K2RbAu3Sb2 (space group R3m) by GGA-PBEsol -> unit-cell volume (hexagonal axes) 733.2 Å³, number of atoms in the cell 24, volume per atom 30.55 Å³